Calculated properties

compound & space group & theory & result \\
\hline
Ag26SrF27 & Fm-3m & r2SCAN & unit cell volume (216 atoms) 3255 Å³ \\
NiNa3Ge3 & Cmcm & r²SCAN+rVV10 & unit cell volume (Z = 4) 614.9 Å³; volume per atom 21.96 Å³ \\